DFT results

When MgHg3Te4 in Pmn21, No. 31 is calculated with r2SCAN+rVV10, the elastic constant (C44) is 10.5 GPa, the elastic constant (C55) is 10.4 GPa and the elastic constant (C66) is 11.2 GPa.
When NbW5 in Cmmm, No. 65 is calculated with r2SCAN, the elastic constant (C44) is 125 GPa, the elastic constant (C55) is 162 GPa and the elastic constant (C66) is 125 GPa.
We ran r2SCAN on Ca5Pd2Si in I4/mcm and found that its elastic constant (C11) is 70.5 GPa, its elastic constant (C12) is 31.7 GPa, its elastic constant (C13) is 31.7 GPa, its elastic constant (C33) is 53.2 GPa, its elastic constant (C44) is 24.0 GPa and its elastic constant (C66) is 24.6 GPa.
We ran r2SCAN on α-Rb2Al2O(BO3)2 and found that its elastic constant (C11) is 74.2 GPa, its elastic constant (C12) is 34.6 GPa, its elastic constant (C13) is 22.6 GPa, its elastic constant (C22) is 59.2 GPa, its elastic constant (C23) is 29.2 GPa and its elastic constant (C33) is 60.3 GPa.
We ran r2SCAN on La3Cu4P4 in Immm, No. 71 and found that its elastic constant (C11) is 204 GPa, its elastic constant (C12) is 62.1 GPa, its elastic constant (C13) is 56.1 GPa, its elastic constant (C22) is 159 GPa, its elastic constant (C23) is 87.5 GPa and its elastic constant (C33) is 6.7 GPa.
We ran r2SCAN on MgHgSi2P4 in I-4, No. 82 and found that its elastic constant (C16) is -1.8 GPa.
When BaSi6 in Cmcm, No. 63 is calculated with r2SCAN, the elastic constant (C44) is 52.0 GPa, the elastic constant (C55) is 65.4 GPa and the elastic constant (C66) is 47.2 GPa.
When Sc12Co6Ga in Im-3, No. 204 is calculated with r2SCAN, the elastic constant (C11) is 129 GPa, the elastic constant (C12) is 49.4 GPa and the elastic constant (C44) is 41.3 GPa.
We ran r2SCAN on Pt3CuGa in C2/c, No. 15 and found that its elastic constant (C46) is -13.1 GPa.
When potassium erbium double tungstate in C2/c, No. 15 is calculated with r2SCAN, the elastic constant (C44) is 63.7 GPa, the elastic constant (C55) is 61.8 GPa, the elastic constant (C66) is 30.0 GPa, the elastic constant (C15) is -5.3 GPa, the elastic constant (C25) is 10.9 GPa and the elastic constant (C35) is 21.0 GPa.
When Ag3F4 in I-42d is calculated with r2SCAN, the elastic constant (C11) is 102 GPa, the elastic constant (C12) is 48.9 GPa, the elastic constant (C13) is 42.3 GPa, the elastic constant (C33) is 70.1 GPa, the elastic constant (C44) is 5.5 GPa and the elastic constant (C66) is 21.9 GPa.
We ran r2SCAN+rVV10 on beta′-arsenic tritelluride and found that its elastic constant (C46) is -8.4 GPa.
We ran r2SCAN+rVV10 on C12H8O2S in P21, No. 4 and found that its elastic constant (C46) is 1.2 GPa.
When ytterbium selenite fluoride in P21/c, No. 14 is calculated with r2SCAN, the elastic constant (C46) is -3.5 GPa.
We ran r2SCAN on La2Pt9Al in Cmmm and found that its elastic constant (C44) is 50.2 GPa, its elastic constant (C55) is 80.4 GPa and its elastic constant (C66) is 59.1 GPa.
We ran r2SCAN on MgRuSb in P4/nmm, No. 129 and found that its elastic constant (C11) is 187 GPa, its elastic constant (C12) is 56.7 GPa, its elastic constant (C13) is 55.3 GPa, its elastic constant (C33) is 164 GPa, its elastic constant (C44) is 22.5 GPa and its elastic constant (C66) is 77.4 GPa.
When BiSc4N3 in P63/mmc, No. 194 is calculated with r2SCAN, the elastic constant (C11) is 287 GPa, the elastic constant (C12) is 94.8 GPa, the elastic constant (C13) is 67.7 GPa, the elastic constant (C33) is 256 GPa and the elastic constant (C44) is 75.5 GPa.
When Na2MnRh2S6 in C2/m, No. 12 is calculated with r2SCAN, the elastic constant (C11) is 144 GPa, the elastic constant (C12) is 43.1 GPa, the elastic constant (C13) is 27.1 GPa, the elastic constant (C22) is 135 GPa, the elastic constant (C23) is 27.4 GPa and the elastic constant (C33) is 60.3 GPa.
We ran r2SCAN+rVV10 on CsTe4 in P21/c, No. 14 and found that its elastic constant (C46) is -2.5 GPa.
We ran r2SCAN+rVV10 on RbMgScTe3 in P21/m, No. 11 and found that its elastic constant (C46) is 3.4 GPa.
When Nb2PtTe6 in C2/m, No. 12 is calculated with r2SCAN+rVV10, the elastic constant (C11) is 40.7 GPa, the elastic constant (C12) is 12.7 GPa, the elastic constant (C13) is 17.8 GPa, the elastic constant (C22) is 94.5 GPa, the elastic constant (C23) is 20.7 GPa and the elastic constant (C33) is 98.2 GPa.
We ran r2SCAN on Sc6SiTe3Se2 in C2/m, No. 12 and found that its elastic constant (C44) is 57.1 GPa, its elastic constant (C55) is 56.3 GPa, its elastic constant (C66) is 46.6 GPa, its elastic constant (C15) is -14.9 GPa, its elastic constant (C25) is 15.4 GPa and its elastic constant (C35) is 0.8 GPa.
We ran r2SCAN on TiPdZnIn in F-43m, No. 216 and found that its elastic constant (C11) is 137 GPa, its elastic constant (C12) is 130 GPa and its elastic constant (C44) is 69.6 GPa.
When NbMnCoAl in F-43m, No. 216 is calculated with r2SCAN, the elastic constant (C11) is 392 GPa, the elastic constant (C12) is 129 GPa and the elastic constant (C44) is 132 GPa.
When C4H6N2O7SSr in P-1, No. 2 is calculated with r2SCAN+rVV10, the elastic constant (C24) is -3.2 GPa, the elastic constant (C25) is 1.8 GPa, the elastic constant (C26) is -6.3 GPa, the elastic constant (C34) is -6.3 GPa, the elastic constant (C35) is 5.1 GPa and the elastic constant (C36) is 0.4 GPa.
We ran r2SCAN on HfTiNi in Cmcm, No. 63 and found that its elastic constant (C11) is 203 GPa, its elastic constant (C12) is 119 GPa, its elastic constant (C13) is 122 GPa, its elastic constant (C22) is 170 GPa, its elastic constant (C23) is 115 GPa and its elastic constant (C33) is 207 GPa.
When V5Al2C3 in R-3m, No. 166 is calculated with r2SCAN, the elastic constant (C11) is 394 GPa, the elastic constant (C12) is 84.2 GPa, the elastic constant (C13) is 118 GPa, the elastic constant (C33) is 366 GPa, the elastic constant (C44) is 165 GPa and the elastic constant (C14) is -1.4 GPa.
We ran r2SCAN on K2ZnP4O12 in Cc, No. 9 and found that its elastic constant (C44) is 25.0 GPa, its elastic constant (C55) is 26.9 GPa, its elastic constant (C66) is 22.3 GPa, its elastic constant (C15) is -3.9 GPa, its elastic constant (C25) is 7.4 GPa and its elastic constant (C35) is -5.0 GPa.
When CsVOCl4 in C2, No. 5 is calculated with r2SCAN+rVV10, the elastic constant (C44) is 13.0 GPa, the elastic constant (C55) is 9.0 GPa, the elastic constant (C66) is 8.4 GPa, the elastic constant (C15) is 5.9 GPa, the elastic constant (C25) is -1.7 GPa and the elastic constant (C35) is -3.3 GPa.
We ran r2SCAN on TiTa2V2B6 in Cmmm and found that its elastic constant (C44) is 236 GPa, its elastic constant (C55) is 277 GPa and its elastic constant (C66) is 231 GPa.
We ran r2SCAN on Sc6BiAs2Se3 in C2/m, No. 12 and found that its elastic constant (C46) is -8.6 GPa.
When YbCuSb in P63/mmc, No. 194 is calculated with r2SCAN, the elastic constant (C11) is 144 GPa, the elastic constant (C12) is 60.7 GPa, the elastic constant (C13) is 35.6 GPa, the elastic constant (C33) is 66.7 GPa and the elastic constant (C44) is 39.6 GPa.